Computed values

Task: estimate the DFT (r2SCAN) result for SmCoSi2(061) surface (Cmcm, No. 63) (without spin polarization).
Answer: surface energy 1.63 J/m2

Q: What does hybrid DFT (HSE06) give for GeSi11C2 (R3m, No. 160) (-2.4% [0001] uniaxial strain, lateral dimensions fixed)?
A: The density of states within about 0.4 eV of the Fermi level is 0.034 states/eV per atom, the energy relative to the unstrained cell is 8.647 meV/atom and the uniaxial stress, positive in tension is -6.754 GPa.